{"formula": "Ba2CaO2I2", "sg": "I4/mmm", "xc": "r²SCAN+rVV10", "unit cell volume (14 atoms) [Å³]": 375.1}
{"formula": "Ga2Ni3Y", "sg": "P6/mmm", "xc": "DFT-r2SCAN", "unit cell volume (6 atoms) [Å³]": 87.72}